r2SCAN+rVV10 gives monoclinic RbLiSi$_{10}$O$_{21}$ (P2/c, No. 13) a volume of the unit cell of 869.2 Å³, a number of atoms in the cell of 66 and a volume per atom of 13.17 Å³. PET-MAD-S 1.6 (machine-learned potential) gives orthorhombic HfTiO$_{4}$ (Pmmm, No. 47) a volume of the unit cell (12 atoms) of 138.4 Å³. HISS gives hP12-WB$_{2}$ a volume of the unit cell (12 atoms) of 107.5 Å³ and a volume per atom of 8.959 Å³. r2SCAN predicts that orthorhombic MgCd$_{3}$S$_{2}$Se$_{2}$ (Fmm2, No. 42) has a volume of the unit cell of 844.1 Å³, a number of formula units Z of 4 and a volume per atom of 26.38 Å³. LDA gives tetragonal TiAuTl$_{2}$ (P4/mmm, No. 123) a volume of the unit cell of 77.55 Å³ and a number of atoms in the cell of 4. HSE06 gives cubic KLi$_{2}$Sb (Fm$\bar{3}$m, No. 225) a volume of the unit cell of 370.9 Å³ and a number of formula units Z of 4. PBEsol gives tetragonal SnSi$_{4}$CGe$_{4}$ (I$\bar{4}$m2, No. 119) a volume of the unit cell of 396.2 Å³ and a number of formula units Z of 2. PBEsol gives LaIr2GeSi (I4mm) a volume of the unit cell of 177.5 Å³ and a number of atoms in the cell of 10. r2SCAN gives rhombohedral CuZn$_{5}$Ga$_{4}$ (R$\bar{3}$m, No. 166) a volume of the unit cell (hexagonal axes) of 457.3 Å³ and a number of atoms in the cell of 30. Stillinger-Weber (force field) gives rhombohedral CdZn$_{3}$S$_{2}$Te$_{2}$ (R3m, No. 160) a volume of the unit cell (hexagonal axes) of 599.8 Å³ and a number of formula units Z of 3. PBEsol predicts that hexagonal Ta$_{4}$GaSiN$_{2}$ (P$\bar{6}$m2, No. 187) has a volume of the unit cell of 106.1 Å³ and a number of atoms in the cell of 8. PBE gives orthorhombic In$_{4}$GaP$_{5}$ (Imm2, No. 44) a volume of the unit cell of 508.6 Å³, a number of formula units Z of 2 and a volume per atom of 25.43 Å³. r2SCAN+rVV10 gives monoclinic C$_{7}$H$_{3}$BrFNO$_{3}$ (P2$_{1}$, No. 4) a volume of the unit cell (Z = 2) of 379.2 Å³. PBEsol predicts that Sc2TiSnN (P4/mmm) has a volume of the unit cell of 80.90 Å³ and a number of atoms in the cell of 5. r2SCAN+D3(BJ) gives monoclinic MoAs$_{2}$ (C2/m, No. 12) a volume of the unit cell (12 atoms) of 200.0 Å³. PBEsol gives C15 HfZn$_{2}$ a volume of the unit cell (24 atoms) of 378.2 Å³. GFN1-xTB (tight binding) gives orthorhombic Ti$_{8}$CN$_{7}$ (Cmmm, No. 65) a volume of the unit cell of 297.0 Å³ and a number of formula units Z of 2. PBEsol predicts that rhombohedral Mg$_{3}$Hg$_{5}$S$_{8}$ (R3m, No. 160) has a volume of the unit cell (hexagonal axes) of 1169 Å³, a number of formula units Z of 3 and a volume per atom of 24.35 Å³. r2SCAN predicts that InAl3Sb3As (P3m1) has a volume of the unit cell of 232.7 Å³ and a number of formula units Z of 1. r2SCAN gives tetragonal Fe$_{6}$Pt$_{4}$NiPd (I4/mmm, No. 139) a volume of the unit cell of 323.4 Å³ and a number of formula units Z of 2. PET-MAD-S 1.6 (machine-learned potential) predicts that rhombohedral InB$_{4}$P$_{5}$ (R3m, No. 160) has a volume of the unit cell (hexagonal axes, Z = 3) of 431.6 Å³ and a volume per atom of 14.39 Å³. r2SCAN+D4 gives iodide of Millon's base (Hg$_{2}$NI) a volume of the unit cell (Z = 4) of 452.6 Å³. r2SCAN gives Zr2Sn3O10 (Cmmm) a volume of the unit cell of 746.3 Å³ and a number of atoms in the cell of 60. r2SCAN predicts that triclinic Rb$_{2}$Hg$_{3}$Ti$_{2}$S$_{8}$ (P$\bar{1}$, No. 2) has a volume of the unit cell of 418.7 Å³, a number of formula units Z of 1 and a volume per atom of 27.91 Å³.